InGa5P4As2 (P3m1) | HSE06 | unit cell volume: 264.8 Å³ | number of formula units Z: 1
Zr4Ge3 (I-43d) | r2SCAN | unit cell volume (Z = 4): 554.7 Å³
Pt2ZnGe2 (P-3m1) | r2SCAN | unit cell volume (5 atoms): 83.93 Å³
Si4Ge3C (P-43m) | MACE-MPA-0 (machine-learned potential) | unit cell volume: 146.8 Å³ | number of atoms in the cell: 8
Al4Se4BrClI2 (P1) | vdW-DF2 | unit cell volume: 398.3 Å³ | number of atoms in the cell: 12
TiV3Zn2C2 (P3m1) | r2SCAN | unit cell volume (Z = 1): 97.92 Å³
TaCo5Zn4 (P4/mmm) | r2SCAN | unit cell volume: 124.4 Å³ | number of atoms in the cell: 10
ZnGa2Se4 (C2) | r²SCAN+rVV10 | unit cell volume: 664.2 Å³ | number of formula units Z: 4
double perovskite Ca2CrWO6 | r²SCAN+U | unit cell volume (Z = 2): 227.6 Å³
RbTeO2F (Cm) | r2SCAN | unit cell volume (Z = 2): 197.4 Å³
VNbC2 (P-6m2) | PET-OMat-S (machine-learned potential) | unit cell volume (Z = 1): 40.77 Å³
MgBeCu2F8 (P-1) | HISS | unit cell volume: 123.4 Å³ | number of formula units Z: 1
Th2S2SeH2 (R-3m) | r²SCAN+D3(BJ) | unit cell volume (hexagonal axes): 429.7 Å³ | number of formula units Z: 3
ZrGa (Pnma) | PET-MAD-S 1.6 (machine-learned potential) | unit cell volume: 155.0 Å³ | number of formula units Z: 4
CTe2 (Cmce) | r²SCAN+D3(BJ) | unit cell volume: 410.0 Å³ | number of formula units Z: 4
monoclinic TmO(OH) | optB86b-vdW | unit cell volume (Z = 2): 83.52 Å³ | volume per atom: 10.44 Å³
LiGaO2 (P3m1) | PBEsol | unit cell volume (4 atoms): 43.10 Å³
Co2PtAl4 (Imm2) | SevenNet-l3i5 (machine-learned potential) | unit cell volume (14 atoms): 194.2 Å³ | volume per atom: 13.87 Å³
NaZnSb (P4/nmm) | r2SCAN | unit cell volume (Z = 2): 145.1 Å³
CeHf3O8 (Pm-3m) | PBE | unit cell volume: 138.2 Å³ | number of formula units Z: 1
CuPd2PAs (Pmm2) | PBEsol | unit cell volume (Z = 1): 85.48 Å³
SiSn (P6_3mc) | MACE-MPA-0 (machine-learned potential) | unit cell volume: 109.5 Å³ | number of formula units Z: 2
A15 Zr3Sn (Pm-3n) | PET-MAD-S 1.6 (machine-learned potential) | unit cell volume: 179.4 Å³ | number of formula units Z: 2
TiMoPd (P4/nmm) | rMS-RPBEl | unit cell volume: 93.04 Å³ | number of formula units Z: 2